crystal & space group & functional & reflectance at a wavelength of 450 nm [%] & reflectance at a wavelength of 550 nm [%] & reflectance at a wavelength of 633 nm [%] & reflectance at a wavelength of 650 nm [%] \\
\hline
V$_{2}$W$_{2}$Mo$_{3}$ intermetallic & C2/m & r2SCAN meta-GGA & 57 & 57 & 60 & 61 \\